Simulation summary

TaFeRhGa (No. 216) was studied in r²SCAN, where its density of states at the Fermi level with spin-orbit coupling equals 0.31 per eV per atom.

Within r²SCAN, Sc4Mg3Pt (No. 123) is found to have a density of states at the Fermi level with spin-orbit coupling of 0.65 per eV per atom and an E_coh with spin-orbit coupling of 3.66 eV/atom.

Within r2SCAN+rVV10, BaTeSe (Imm2) is found to have a density of states at the Fermi level with spin-orbit coupling of 0.20 per eV per atom.

Within r²SCAN, Pd2AuSb (No. 123) is found to have a density of states at the Fermi level with spin-orbit coupling of 0.37 per eV per atom.

Within r²SCAN, La5AuGa2 (No. 140) is found to have a density of states at the Fermi level with spin-orbit coupling of 0.93 per eV per atom.

Within r2SCAN+rVV10, In3Te (No. 59) is found to have a density of states at the Fermi level with spin-orbit coupling of 0.37 per eV per atom.

Within r²SCAN, BaNiSn3 (No. 107) is found to have a density of states at the Fermi level with spin-orbit coupling of 0.37 per eV per atom.

Within r²SCAN, Ta4Nb5V (P4/mmm) is found to have a density of states at the Fermi level with spin-orbit coupling of 1.31 per eV per atom and an E_coh with spin-orbit coupling of 6.63 eV/atom.